formula  space group  theory  remark  result
Sc4RhZn2Ga  R-3m  r²SCAN  -  unit cell volume (hexagonal axes, Z = 3) 431.0 Å³
Rb₂Mn₅As₄  Cmcm, #63  GGA-PBE  -  unit cell volume 963.2 Å³; number of atoms in the cell 44
YTiTaO₆  P3̄1c, #163  r²SCAN  -  unit cell volume (18 atoms) 224.4 Å³; volume per atom 12.46 Å³
PbCr3S5  C2/m  r²SCAN  -  unit cell volume (Z = 4) 699.5 Å³; volume per atom 19.43 Å³
CsFeF6  R-3  r2SCAN+U  -  unit cell volume (hexagonal axes, 24 atoms) 399.6 Å³
SbAsS₃  Pnma, #62  r2SCAN+rVV10  -  unit cell volume (20 atoms) 466.4 Å³; volume per atom 23.32 Å³
monticellite (CaMgSiO₄)  Pnma, #62  GGA-PBE  -  unit cell volume (28 atoms) 350.6 Å³
Ga₃NPAs  P3m1, #156  r²SCAN  -  unit cell volume (Z = 1) 109.1 Å³
PbZnSe₂  Pmc2₁, #26  MACE-MPA-0 (machine-learned potential)  -  unit cell volume 248.1 Å³; number of atoms in the cell 8; volume per atom 31.01 Å³
NbCrSi3C5  P3m1  r²SCAN  -  unit cell volume (Z = 1) 113.0 Å³; volume per atom 11.30 Å³
NiAs₂O₄  P4₂/mbc, #135  PBE+U  -  unit cell volume 402.9 Å³; number of atoms in the cell 28
cubic ZrAl₃  -  EAM (force field)  -  unit cell volume (Z = 1) 73.65 Å³
RhPt₂CuNi₄  I4/mmm, #139  r2SCAN+rVV10  -  unit cell volume 197.0 Å³; number of formula units Z 2
BaCu₃Rh₄O₁₂  Im3̄, #204  r2SCAN+U  -  unit cell volume 423.6 Å³; number of atoms in the cell 40; volume per atom 10.59 Å³
La₂Ti₂O₅S  P4/mmm, #123  MACE-MPA-0 (machine-learned potential)  -  unit cell volume 139.5 Å³; number of formula units Z 1
V₄SnGe₃H₄  P6̄m2, #187  MACE-MPA-0 (machine-learned potential)  doubtful: it relaxed to a cell whose proportions differ from the given one's by over 8%  unit cell volume 133.3 Å³; number of formula units Z 1